DFT results

Calculations on Zn2HfSiO6 (R3, No. 146) with DFT (PBE) yield a unit cell volume (hexagonal axes, Z = 3) of 309.4 Å³. Calculations on Fe2Co3 (P3m1, No. 156) with DFT (r2SCAN) yield a unit cell volume of 112.6 Å³ and a number of atoms in the cell of 10. With RPBE, we obtain for elpasolite Cs2LiLaCl6 (Fm-3m, No. 225) a unit cell volume (40 atoms) of 1341 Å³. With r2SCAN+rVV10, we obtain for Tl2Sn2S3 (I2_13, No. 199) a unit cell volume (Z = 4) of 864.6 Å³. Calculations on Ca3USc2As6 (C2/m) with DFT (r2SCAN) yield a unit cell volume of 572.9 Å³, a number of formula units Z of 2 and a volume per atom of 23.87 Å³. Calculations on Ti3Ni2Si3Ge (Cm, No. 8) with DFT (PBEsol) yield a unit cell volume (Z = 2) of 244.3 Å³ and a volume per atom of 13.57 Å³. Calculations on FePtP6 (P2/c, No. 13) with DFT (r2SCAN) yield a unit cell volume of 477.1 Å³ and a number of atoms in the cell of 32. With PET-OMAD-S (machine-learned potential), we obtain for WMo2N3 (Cmc2_1, No. 36) a unit cell volume of 236.3 Å³ and a number of formula units Z of 4.